Simulation summary

| Crystal | Space group | Theory | Result | measured |
|---|---|---|---|---|
| KCN7 | P21/c | DFT (r2SCAN) | hole mass 22° off the c-axis 40 m_0 | - |
| C24H40CoN2Si2 | P-1 | r2SCAN+rVV10 | hole effective mass mh* at 12° to the [101] axis 19 m_0 | - |
| perovskite praseodymium scandium oxide | - | DFT (r2SCAN) | hole eff. mass (a direction) 2.1 m_0; b-axis hole effective mass 2.5 m_0; effective hole mass along the crystallographic c axis 2.8 m_0 | - |
| monoclinic Rb₃TbY₂S₆ | C2/m | r2SCAN+rVV10 | b-axis hole effective mass 0.67 m_0; hole eff. mass (a direction) 0.67 m_0; effective mass of holes along c* 4.5 m_0 | - |
| hexagonal NaU₃O₈ | P6̄2m | r2SCAN+U | in-plane (ab) hole effective mass 7.7 m_0 | - |
| Cs2Rb3InBr6 | C2/m | r2SCAN+rVV10 | b-axis hole effective mass 5.2 m_0; hole effective mass mh* at 16° to the [101̄] axis 8.4 m_0; hole effective mass mh* at 26° to the [101] axis 14 m_0 | - |
| C8H16N6O6S2 | P-1 | r2SCAN+rVV10 | hole effective mass mh* at 16° from the b* axis 7.7 m_0; hole effective mass mh* at 20° to the [111] axis 16 m_0; mh* (16° from a*) 25 m_0 | - |
| tetragonal Sr₂Cu₃O₄Cl₂ | I4/mmm | DFT (r2SCAN) | in-plane (ab) hole effective mass 0.92 m_0 | - |
| GaHfCl5 | C2/c | r2SCAN+rVV10 | hole effective mass along a* 1.0 m_0; b-axis hole effective mass 2.6 m_0; effective hole mass along the crystallographic c axis 3.3 m_0 | - |
| orthorhombic K₃(BF₄)F₂ | Cmc2₁ | DFT (r2SCAN) | effective hole mass along the crystallographic c axis 36 m_0 | - |
| Rb2CeAg2Te4 | C2/m | r2SCAN+rVV10 | b-axis hole effective mass 0.38 m_0; hole eff. mass (a direction) 4.4 m_0; effective mass of holes along c* 38 m_0 | - |
| Rb3CuMg2Br9 | C2/m | r2SCAN+rVV10 | b-axis hole effective mass 0.58 m_0 | - |
| Cs3BaMn2F9 | P-3m1 | r2SCAN+U | in-plane (ab) hole effective mass 38 m_0 | - |
| tetragonal gadolinium chromate(V) | I4₁22 | r2SCAN+U | in-plane (ab) hole effective mass 12 m_0; effective hole mass along the crystallographic c axis 2.7 m_0 | - |
| monoclinic LaTa(PO₄)₂(SO₄) | Cc | DFT (r2SCAN) | hole mass 2° off the c-axis 1.9 m_0; mh* (2° from a*) 21 m_0; b-axis hole effective mass 34 m_0 | - |
| monoclinic K₂NdTbSe₄ | P2/m | r2SCAN+rVV10 | hole eff. mass (a direction) 0.53 m_0; b-axis hole effective mass 0.54 m_0; effective mass of holes along c* 2.8 m_0 | - |
| Rb2C2 | Pnma | DFT (r2SCAN) | hole eff. mass (a direction) 1.4 m_0; b-axis hole effective mass 6.3 m_0; effective hole mass along the crystallographic c axis 42 m_0 | - |
| monoclinic CuMgGe₂O₆ | C2/c | DFT (r2SCAN) | hole mass 19° off the a-axis 2.6 m_0; b-axis hole effective mass 4.5 m_0; mh at 19° to the (001) plane normal 38 m_0 | - |
| monoclinic Cs₂Ag₂PuSe₄ | C2/m | r2SCAN+rVV10 | b-axis hole effective mass 0.46 m_0; hole eff. mass (a direction) 3.5 m_0 | - |
| orthorhombic CsTbZnS₃ | Cmcm | r2SCAN+rVV10 | hole eff. mass (a direction) 0.36 m_0; effective hole mass along the crystallographic c axis 3.2 m_0; b-axis hole effective mass 6.2 m_0 | - |
| SrLaON | Pmma | DFT (r2SCAN) | hole eff. mass (a direction) 0.24 m_0; b-axis hole effective mass 7.3 m_0 | - |
| monoclinic C₁₁H₁₁N₃O | P2₁ | r2SCAN+rVV10 | b-axis hole effective mass 11 m_0; hole effective mass mh* at 19° to the [101] axis 24 m_0 | - |
| V12O29 | P-1 | r2SCAN+U | hole eff. mass (a direction) 0.63 m_0 | - |
| monoclinic C₁₃H₉ClOS | P2₁ | r2SCAN+rVV10 | b-axis hole effective mass 1.3 m_0; hole eff. mass (a direction) 21 m_0 | - |
| CmB3O6 | C2/c | DFT (r2SCAN) | mh at 14° to the (001) plane normal 2.2 m_0; hole mass 14° off the a-axis 3.0 m_0; b-axis hole effective mass 4.2 m_0 | - |
| Bi6TiO8(PO4)2 | C2 | DFT (r2SCAN) | mh at 14° to the (001) plane normal 3.3 m_0; b-axis hole effective mass 5.9 m_0; hole mass 14° off the a-axis 16 m_0 | - |
| trigonal Li₂CaNiH₈ | P3̄m1 | DFT (r2SCAN) | in-plane (ab) hole effective mass 0.41 m_0; effective hole mass along the crystallographic c axis 1.2 m_0 | - |
| monoclinic InSbS₃ | C2/m | r2SCAN+rVV10 | b-axis hole effective mass 0.45 m_0; hole effective mass mh* at 9° to the [101̄] axis 1.1 m_0; mh at 27° to the (001) plane normal 3.9 m_0 | - |
| tetragonal Rb₂MgSnTe₄ | I4̄2m | r2SCAN+rVV10 | in-plane (ab) hole effective mass 0.77 m_0; effective hole mass along the crystallographic c axis 1.2 m_0 | - |
| GaSe | C2/m | r2SCAN+rVV10 | hole effective mass mh* at 2° to the [101̄] axis 0.14 m_0; b-axis hole effective mass 0.93 m_0; mh at 22° to the (001) plane normal 1.8 m_0 | GaSe (phase not stated): hole mass = 0.8 m_e (in the basal plane) |
| C2H6N4S | P-1 | r2SCAN+rVV10 | hole effective mass at 22° from the b axis 4.6 m_0; hole effective mass mh* at 12° to the [011̄] axis 8.4 m_0; mh* (9° from a*) 24 m_0 | - |
| orthorhombic LiTi₂N₃ | Immm | DFT (r2SCAN) | hole eff. mass (a direction) 0.17 m_0; b-axis hole effective mass 0.37 m_0; effective hole mass along the crystallographic c axis 0.87 m_0 | - |